Computed values

## Ca$_{3}$F$_{10}$Rb$_{4}$ (I4/mmm)
r2SCAN+U, scaled to measurement results
Mn²⁺ emission energy (r2SCAN+U): 2.16 eV

## Ba2SrCaSe4 (P2/m), (10-1) surface, ending in Se over BaSr, from the bulk band edges
HSE06 results
surface electron affinity (EA): 2.0 eV